DFT results

BeCu2Br2Cl2 (Fmm2) / r2SCAN / avg. distance from Br to its 3 NNs: 2.361 Å
monoclinic Br1 Cl3 Pb4 Te2 (Cm) / r²SCAN+rVV10 / avg. distance from Br to its 3 NNs: 3.047 Å / avg. distance from Cl to its 3 NNs: 2.923 Å